DFT results

1. TaNb (P4/mmm, No. 123): DFT-PBEsol unit-cell volume 35.19 Å³, number of formula units Z 1
2. cubic SrRuO3 (Pm-3m): DFT-PBE unit-cell volume (Z = 1) 62.56 Å³
3. Ta$_{5}$Ag$_{3}$ (Cmm2, No. 35): DFT-HSE06 unit-cell volume (16 atoms) 286.1 Å³, volume per atom 17.88 Å³
4. wurtzite MgO (P6$_{3}$mc, No. 186): DFT-PBEsol unit-cell volume (Z = 2) 47.43 Å³, volume per atom 11.86 Å³
5. SnSi$_{2}$O$_{6}$ (C222, No. 21): MACE-MPA-0 (machine-learned potential) unit-cell volume (Z = 2) 296.7 Å³
6. ScTiRh (P4/nmm, No. 129): BEEF-vdW unit-cell volume 107.6 Å³, number of atoms in the cell 6
7. FeCoSi (Pnma, No. 62): PET-OMat-S (machine-learned potential) unit-cell volume 135.3 Å³, number of atoms in the cell 12, volume per atom 11.28 Å³
8. CaIn$_{2}$S$_{4}$ (Pnma, No. 62): r2SCAN+rVV10 unit-cell volume 689.6 Å³, number of formula units Z 4, volume per atom 24.63 Å³
9. Na$_{2}$HgO$_{2}$ (I4/mmm, No. 139): PET-OMat-S (machine-learned potential) unit-cell volume 161.2 Å³, number of atoms in the cell 10, volume per atom 16.12 Å³
10. TlOCl (Pmmn, No. 59): r2SCAN+D3(BJ) unit-cell volume 126.5 Å³, number of formula units Z 2
11. RhAl4 (R-3m): vdW-DF2 unit-cell volume (hexagonal axes) 249.3 Å³, number of atoms in the cell 15, volume per atom 16.62 Å³
12. Li$_{4}$PdPt$_{4}$O$_{12}$ (C2/c, No. 15): DFT-r2SCAN unit-cell volume (84 atoms) 937.4 Å³
13. In2Al3Sb5 (R3m): DFT-PBEsol unit-cell volume (hexagonal axes, 30 atoms) 937.4 Å³
14. Sc$_{5}$Hf$_{5}$Ni$_{9}$ (I-4, No. 82): DFT-r2SCAN unit-cell volume (38 atoms) 620.5 Å³, volume per atom 16.33 Å³
15. Ti$_{2}$W$_{3}$C$_{5}$ (Amm2, No. 38): DFT-r2SCAN unit-cell volume (20 atoms) 210.9 Å³
16. Ba2UNiO6 (Fm-3m): HISS unit-cell volume 572.2 Å³, number of formula units Z 4
17. SbSBr (P3m1, No. 156): HSE06+D3 unit-cell volume 86.04 Å³, number of formula units Z 1
18. CoGa$_{2}$S$_{4}$ (P-3m1, No. 164): rVV10 unit-cell volume (Z = 1) 137.8 Å³
19. Ti$_{2}$B$_{2}$C (R-3m, No. 166): DFT-r2SCAN unit-cell volume (hexagonal axes, 15 atoms) 137.8 Å³
20. YCuS2 (Pnma): DFT-PBEsol unit-cell volume (Z = 4) 320.1 Å³
21. LaSeBr (P2$_{1}$/c, No. 14): r2SCAN+rVV10 unit-cell volume 384.8 Å³, number of atoms in the cell 12
22. A15 Ta$_{3}$Sn: CHGNet 0.3.0 (machine-learned potential) unit-cell volume 151.0 Å³, number of atoms in the cell 8
23. Mn$_{4}$Co$_{8}$Ga$_{3}$Si (R-3m, No. 166): DFT-r2SCAN unit-cell volume (hexagonal axes, Z = 3) 541.0 Å³
24. Ag$_{5}$H$_{4}$F (R-3m, No. 166): DFT-r2SCAN unit-cell volume (hexagonal axes) 334.8 Å³, number of atoms in the cell 30
25. HfNb$_{3}$Co$_{8}$Al$_{4}$ (Pm-3m, No. 221): DFT-PBEsol unit-cell volume 206.0 Å³, number of atoms in the cell 16
26. LiCaAs (Pnma): DFT-HSE06 unit-cell volume 245.9 Å³, number of formula units Z 4
27. Ga$_{4}$AlP$_{4}$Sb (Imm2, No. 44): DFT (LDA) unit-cell volume 424.0 Å³, number of atoms in the cell 20
28. Sc$_{3}$AsTe$_{3}$ (P2$_{1}$/m, No. 11): DFT-HSE06 unit-cell volume 377.3 Å³, number of atoms in the cell 14
29. LiCuO (I4/mmm, No. 139): DFT-r2SCAN unit-cell volume 269.3 Å³, number of formula units Z 8
30. TaSe$_{2}$ (P6$_{3}$/mmc, No. 194): PBE+D3(BJ) unit-cell volume 125.0 Å³, number of atoms in the cell 6
31. NiAg2Mn2O6 (R3): DFT-HSE06 unit-cell volume (hexagonal axes, Z = 3) 380.2 Å³
32. perovskite LaLuO$_{3}$: MACE-MPA-0 (machine-learned potential) unit-cell volume 292.5 Å³, number of atoms in the cell 20